First-principles data

BaSrMgP2 (Cmc2_1, #36) | DFT (r2SCAN) (remark: signs depend on the cell's orientation) | second-order non-linear optical coefficient d31: -12.5 pm/V | second-order non-linear optical coefficient d32: -7.36 pm/V | second-order non-linear optical coefficient d33: 1.91 pm/V
ordered Sn0.75Ge0.25S (Pm, #6) | DFT (r2SCAN) (remark: signs depend on the cell's orientation) | second-order non-linear optical coefficient d12: 63.3 pm/V | second-order non-linear optical coefficient d11: 25.6 pm/V | second-order non-linear optical coefficient d32: 15.3 pm/V | second-order non-linear optical coefficient d13: 9.17 pm/V | second-order non-linear optical coefficient d33: -6.19 pm/V | second-order non-linear optical coefficient d31: 5.28 pm/V
ordered Hf0.5Ti0.5S3 (Pm, #6) | DFT (r2SCAN) (remark: signs depend on the cell's orientation) | second-order non-linear optical coefficient d33: -32.0 pm/V | second-order non-linear optical coefficient d32: 24.2 pm/V | second-order non-linear optical coefficient d31: 13.5 pm/V | second-order non-linear optical coefficient d11: -3.12 pm/V | second-order non-linear optical coefficient d13: 1.14 pm/V | second-order non-linear optical coefficient d12: -0.87 pm/V
LaBS3 (Pna2_1, #33) | DFT (r2SCAN) (remark: signs depend on the cell's orientation) | second-order non-linear optical coefficient d32: 18.8 pm/V | second-order non-linear optical coefficient d33: -14.6 pm/V | second-order non-linear optical coefficient d31: -3.40 pm/V